First-principles data

PBE0 gives AlSb (F-43m) (+1.5% biaxial strain in the (001) plane, other dimensions held) a calculated band gap of 2.36 eV. In experiments on unstrained AlSb (F-43m), the band gap is 1.62 eV (300 K).